The (100) surface of MgAuZn2 (space group I4/mmm) (4.0 Å film) was studied in HISS+SOC (remark: doubtful: it includes the strain energy of another functional's geometry), where its γ_surf equals 1.0 J/m2.

Within r²SCAN, a (1 5 0)-oriented Ca2Pd4Ge3 surface (space group Cmce, orthorhombic) is found to have a γ_surf of 1.0 J/m2.

Within GGA-PBEsol, a (1 1 0)-oriented PaVO5 surface (space group Pbcm, orthorhombic) is found to have a γ_surf of 0.9 J/m2.

a (0001)-oriented Pt2Se3 surface (space group R-3m, rhombohedral) was studied in r2SCAN+rVV10, where its γ_surf equals 0.2 J/m2.

Within r2SCAN+rVV10, a (0 0 1)-oriented Zr3GaO surface (space group Cmcm, orthorhombic) is found to have a γ_surf of 2.2 J/m2.

Within r²SCAN, the (110) surface of MgB10H8 (space group C2/c) is found to have a γ_surf of 0.4 J/m2.

Within r2SCAN+rVV10, a (0001)-oriented K16LiV8Mn7H48 surface (space group P-3m1, trigonal) is found to have a γ_surf of 0.6 J/m2.

Within HSE03, a (11-20)-oriented MgZn4S3Te2 surface (space group R3m, rhombohedral) (4.0 Å thick film) (remark: doubtful: it includes the strain energy of another functional's geometry) is found to have a γ_surf of 0.2 J/m2.

Within r²SCAN, a (1 0 0)-oriented BiTa3O9 surface (space group Pc, monoclinic) is found to have a γ_surf of 0.9 J/m2.

a (0001)-oriented KCu2Sb surface (space group P-3m1, trigonal) was studied in r2SCAN+rVV10, where its γ_surf equals 0.2 J/m2.

Within r²SCAN, a (2 1 1)-oriented TiB12 surface (space group Fm-3m, cubic) is found to have a γ_surf of 2.6 J/m2.

Within r2SCAN+U, a (1 0 0)-oriented BaCu2O2 surface (space group I41/amd, tetragonal) (remark: may be polar) is found to have a γ_surf of 0.9 J/m2.